ZnCu7 in Fm-3m by r²SCAN → unit cell volume (Z = 4) 373.4 Å³
IrMn in P4/mmm by SevenNet-0 (machine-learned potential) (remark: not the ground state) → volume of the conventional unit cell (Z = 1) 25.97 Å³, volume per atom 12.98 Å³
Hf2AlSiGe in Imm2, No. 44 by HSE06 → unit cell volume (Z = 2) 172.1 Å³
GeO2 in Cc by PBE → conventional cell volume (Z = 8) 405.6 Å³
coesite (silica) in C2/c, No. 15 by r²SCAN → cell volume V 549.6 Å³, number of atoms in the cell 48, volume per atom 11.45 Å³
CsGeBiI6 in P312, No. 149 by HSE06 → volume of the conventional unit cell (Z = 1) 467.4 Å³, volume per atom 51.94 Å³
MnPtGa2 in P4/mmm, No. 123 by PBEsol (remark: not the ground state) → cell volume 54.87 Å³, number of atoms in the cell 4
rorisite (CaFCl) by PET-OMat-S (machine-learned potential) → cell volume V (6 atoms) 106.0 Å³